Simulation summary

Task: estimate the r2SCAN result for Li<sub>13</sub>P<sub>4</sub>N<sub>10</sub>Cl<sub>3</sub> (Fm-3m, no. 225).
Answer: density of states effective mass for electrons 0.68 m_e, electron effective density of states (Nc) at 300 K 1.4e+19 cm^-3, energy separation between the two lowest conduction bands 0.71 eV, m<sub>h</sub> 2.5 m_e, m<sub>dh</sub>* 4.3 m_e and valence band effective density of states N<sub>v</sub> at 300 K 2.2e+20 cm^-3

Q: What does r2SCAN+U give for IrNiAgF<sub>6</sub> (P-31c, no. 163)?
A: The pressure shift rate of the highest-frequency vibrational mode is 4.9 cm-1/GPa, the Grüneisen constant of the highest-frequency vibration is 0.47, the lowest mode Grüneisen parameter γ<sub>i</sub>, excluding modes below 50 cm-1 is -1.3 and the modulus of volume elasticity is 51 GPa.

Q: What does MS-B86bl give for CB<sub>4</sub>Cl<sub>6</sub>O (R3m, no. 160) (at 1 GPa) (remark: doubtful)?
A: The m<sub>h</sub>* (harmonic average over directions) is 9.146 m_e.

Task: estimate the r2SCAN result for BeP2 (C2/c).
Answer: rms vibrational amplitude of Be in the a direction at 298 K 0.081 Å, square root of the b-axis mean-square displacement of Be at 298 K 0.082 Å, Be c-axis RMS displacement at 298 K 0.081 Å, rms vibrational amplitude of P in the a direction at 298 K 0.070 Å, square root of the b-axis mean-square displacement of P at 298 K 0.070 Å and P c-axis RMS displacement at 298 K 0.070 Å

Q: What does r2SCAN give for Pr<sub>4</sub>B<sub>4</sub>O<sub>11</sub>F<sub>2</sub> (C2/c, no. 15)?
A: The K/μ is 2.08, the longitudinal sound velocity v<sub>L</sub> is 6.46 km s⁻¹, the transverse wave speed c<sub>T</sub> is 3.49 km s⁻¹, the average elastic wave velocity v<sub>m</sub> is 3.90 km s⁻¹, the Debye characteristic temperature is 520 K and the minimum lattice contribution to the thermal conductivity is 1.5 W/mK.

Task: estimate the r2SCAN+rVV10 result for Au<sub>2</sub>Se (P4/nmm, no. 129).
Answer: imaginary part of the interband dielectric function at 0.5 eV 0.01, imaginary part of the interband dielectric function at 0.75 eV 2.2, imaginary part of the interband dielectric function at 1 eV 7.4, imaginary part of the interband dielectric function at 1.25 eV 7.8, imaginary part of the interband dielectric function at 1.5 eV 12 and imaginary part of the interband dielectric function at 2 eV 6.6

Q: What does r2SCAN give for Zr6Sb2As (Amm2)?
A: The real part ε<sub>1</sub> of the complex permittivity for 633 nm light is -5.9 and the ε<sub>2</sub> at 633 nm is 26.

Q: What does r2SCAN+rVV10 give for Ti<sub>6</sub>ON<sub>2</sub> (2-1-12) (P-31m, no. 162)?
A: The E<sub>surf</sub> is 2.6 J m⁻².

Task: estimate the HSE06 on a learned potential's paths result for Zn migration by the vacancy mechanism in Zn3WN4 (Pmn21) (charge: 2, path: the easiest).
Answer: E<sub>m</sub> 1.25 eV

Task: estimate the r2SCAN result for Pt<sub>3</sub>CdO<sub>6</sub> (Cmmm, no. 65) (at 300 K).
Answer: frequency at 50% cumulative lattice thermal conductivity 64 cm-1 and frequency at 90% cumulative lattice thermal conductivity 180 cm-1

Task: estimate the r2SCAN with HSE06 band edges result for a Ni dopant on an In site in InSbO<sub>4</sub> (indium antimonate) (P2<sub>1</sub>/c, no. 14).
Answer: 300 K emission peak width (FWHM) for capture of a CBM electron by the +1 charge state 0.59 eV

Q: What does r2SCAN give for Tm<sub>2</sub>Te<sub>4</sub>O<sub>11</sub> (C2/c, no. 15) (remark: 4f levels left out)?
A: The calculated band-gap energy is 3.8 eV.